When zinc-blende AlP (+1% axial strain in the [111] direction) is calculated with HSE06@PBE, the computed band gap is 2.28 eV. In the lab, unstrained AlP (F-43m) shows a band gap of 2.45 eV (300 K).